CsMo3Te3 (P63/m) / r2SCAN+rVV10 / EFG tensor eigenvalue Vzz for Cs: 5.72 ×10²¹ V/m² / η of the EFG at Cs: 0.00 / unsigned quadrupole coupling constant (QCC) of Cs: 0.475 MHz / maximum cesium nuclear quadrupole resonance (NQR) frequency: 0.102 MHz / EFG tensor eigenvalue Vzz for Mo: -6.88 ×10²¹ V/m²
OsAl2 (I4/mmm) / MACE-MPA-0 (a learned potential that was trained on PBE), at its own relaxed structure and not DFT's / mean atomic volume: 13.8 Å³ per atom
ScGaO3 (Pna21) / DFT-r2SCAN / theoretical band gap Eg: 4.53 eV
Mn2CrIr2CuGa2 (P-4m2) / PBEsol+DMFT / largest lasting magnetic moment of any d shell in the paramagnetic regime: 3.297 μB / max. d-shell μ_inst: 3.514 μB